{"compound": "MgZr6Al", "space_group": "P4/mmm, #123", "method": "BEEF-vdW", "conventional cell volume (Z = 1) [Å³]": 174.3}
{"compound": "Fe3CoPtNi5", "space_group": "Pm, #6", "method": "DFT (r2SCAN)", "conventional cell volume [Å³]": 115.4, "number of atoms in the cell": 10}
{"compound": "Ba2GeSiP4", "space_group": "P-1, #2", "method": "DFT (r2SCAN)", "conventional cell volume [Å³]": 415.7, "number of formula units Z": 2}
{"compound": "In3B7N10", "space_group": "P-6, #174", "method": "DFT (r2SCAN)", "conventional cell volume [Å³]": 700.8, "number of atoms in the cell": 60}
{"compound": "Sr3As2", "space_group": "P-3m1, #164", "method": "DFT (r2SCAN)", "remark": "doubtful: it relaxed to a cell whose proportions differ from the given one's by over 8%", "conventional cell volume (5 atoms) [Å³]": 167.2, "volume per atom [Å³]": 33.43}
{"compound": "In4GeSb2Te", "space_group": "I-42m, #121", "method": "MS1", "conventional cell volume [Å³]": 544.2, "number of formula units Z": 2}
{"compound": "Hf2Co2Au", "space_group": "P4/mbm, #127", "method": "PET-OMat-S (machine-learned potential)", "conventional cell volume [Å³]": 159.2, "number of formula units Z": 2, "volume per atom [Å³]": 15.92}
{"compound": "RuPS", "space_group": "P21/c, #14", "method": "DFT (r2SCAN)", "conventional cell volume [Å³]": 180.4, "number of atoms in the cell": 12, "volume per atom [Å³]": 15.03}
{"compound": "BaPd3O4", "space_group": "Pm-3n", "method": "DFT (PBEsol)", "conventional cell volume (Z = 2) [Å³]": 207.8, "volume per atom [Å³]": 12.99}
{"compound": "K3Cu3P2", "space_group": "R-3m, #166", "method": "HSEsol", "conventional cell volume (hexagonal axes) [Å³]": 548.6, "number of atoms in the cell": 24}
{"compound": "HfNbCPb", "space_group": "P-3m1", "method": "SOGGA", "conventional cell volume (8 atoms) [Å³]": 133.1}
{"compound": "In2Ga3P5", "space_group": "R3m", "method": "DFT (PBEsol)", "conventional cell volume (hexagonal axes) [Å³]": 665.4, "number of atoms in the cell": 30, "volume per atom [Å³]": 22.18}